{"formula": "Eu1 Ga4 Yb1", "sg": "P-6m2", "xc": "r2SCAN", "cell volume (Z = 1) [Å³]": 127.3}
{"formula": "Cl1 H1 Ra1", "sg": "P4/nmm", "xc": "r2SCAN", "cell volume (6 atoms) [Å³]": 153.5}
{"formula": "Ge3 Sn1", "sg": "Cm", "xc": "MACE-MPA-0 (machine-learned potential)", "cell volume [Å³]": 209.5, "number of formula units Z": 2}
{"formula": "Heusler LiAg2Sn", "sg": "Fm-3m", "xc": "LDA", "cell volume (16 atoms) [Å³]": 272.3}
{"formula": "cubic La2O3", "sg": "Ia-3", "xc": "MACE-MPA-0 (a learned potential that was trained on PBE), at its own relaxed structure and not DFT's", "cell volume (80 atoms) [Å³]": 1481}
{"formula": "Sr2PtTeO6", "sg": "I4/m", "xc": "PBEsol", "cell volume [Å³]": 267.1, "number of formula units Z": 2}
{"formula": "B2 Be5 F16", "sg": "P-4", "xc": "r2SCAN", "cell volume (Z = 1) [Å³]": 442.5}
{"formula": "Ca1 Mn1 N3 Ti1", "sg": "C2/m", "xc": "r2SCAN", "cell volume [Å³]": 276.7, "number of formula units Z": 4}
{"formula": "C4H6N4O3Te2", "sg": "P-1", "xc": "r2SCAN+D4", "cell volume (Z = 2) [Å³]": 466.4}
{"formula": "Sc2Co12P7", "sg": "P-6", "xc": "r2SCAN", "cell volume (21 atoms) [Å³]": 237.3}
{"formula": "C1 Hf2 N3 Nb2", "sg": "Pmmm", "xc": "LDA", "cell volume [Å³]": 87.40, "number of formula units Z": 1}
{"formula": "TaNbCrFe", "sg": "P4mm", "xc": "r2SCAN", "cell volume (Z = 1) [Å³]": 58.28}
{"formula": "Rb2IF", "sg": "P4/mmm", "xc": "PET-OMAD-S (machine-learned potential)", "cell volume [Å³]": 157.2, "number of formula units Z": 1, "volume per atom [Å³]": 39.29}
{"formula": "fcc Ni", "xc": "PBEsol", "cell volume [Å³]": 41.52, "number of atoms in the cell": 4}
{"formula": "LiCoRuF6", "sg": "P-31c", "xc": "r2SCAN+U", "cell volume [Å³]": 195.8, "number of formula units Z": 2}
{"formula": "Ag1 Ge2 Mg1 O6", "sg": "C2/c", "xc": "r2SCAN", "cell volume [Å³]": 481.6, "number of formula units Z": 4}